DFT results

Calculations on the (001) surface plane of Y₅MgTe₄ (I4/m) with r2SCAN+rVV10 yield a specific surface energy of 0.67 J m-2.

With r2SCAN+U, we obtain for Fe₃Cr₂Sn(PO₄)₆ (P1) a Fe 3d partial density of states at the Fermi level per eV per Fe atom of 0.13, a Cr 3d partial density of states at the Fermi level per eV per Cr atom of 2.80, a Sn 5s partial density of states at the Fermi level per eV per Sn atom of 0.005, a Sn 5p partial density of states at the Fermi level per eV per Sn atom of 0.003, a P 3p partial density of states at the Fermi level per eV per P atom of 0.015 and an O 2p partial density of states at the Fermi level per eV per O atom of 0.052.

With r2SCAN+rVV10, we obtain for Rb2PtS2 (Immm) (at 600 K) a cubic force at classical thermal amplitudes (% of harmonic) of 28, a percentage of the inverse lifetime of heat-carrying phonons due to four-phonon collisions of 17 and a 100 × κ_C/(κ_P + κ_C) of 5.

With r2SCAN meta-GGA, we obtain for Ta₂Al₅Ge₅ (Cmcm) a density of states at the Fermi level of 0.19 per eV per atom.

With r2SCAN meta-GGA, we obtain for FrSi(P₂O₇)F (P2₁) a nearest-neighbour bond length d(P–O) of 1.48 Å, a nearest-neighbour bond length d(Si–F) of 1.67 Å and a nearest-neighbour bond length d(Fr–F) of 3.11 Å.

Calculations on BaSr₄H₁₀ (R-3m) with r2SCAN meta-GGA yield a mean net atomic charge of Ba from Bader analysis of 1.45 e, a mean net atomic charge of Sr from Bader analysis of 1.53 e and a mean net atomic charge of H from Bader analysis of -0.76 e.

Calculations on SrCuBiSe₃ (P2₁/m) with PET-OMAD-S+D3(BJ) (machine-learned potential) yield a V/N of 24.3 A^3/atom.

With r2SCAN with spin–orbit coupling, we obtain for BaSrAuN (Cmcm) (remark: The undoped crystal's own electrons and holes change the coefficient by 10 μV/K or more up to 10¹⁹ per cm³ at 300 K, up to 10²⁰ at 600 K and up to 10²¹ at 900 K, and the second set's often at heavier doping and lower temperature too. Those values, of which some even have their sign reversed, hang on the gap, and on giving electrons and holes the same relaxation time. r2SCAN usually makes a gap too narrow) an undoped electrical conductivity over relaxation time at room temperature of 0.10 ×10¹⁸ per Ω m s, an undoped electrical conductivity over relaxation time at 600 K of 1.3 ×10¹⁸ per Ω m s and an undoped electrical conductivity over relaxation time at 900 K of 3.9 ×10¹⁸ per Ω m s.